Calculated properties

formula & space group & functional & nonlinear optical Miller delta δ_M [pm/V] \\
\hline
Na5Ho4Si4O16F & I-4 & DFT-r2SCAN & 0.011 \\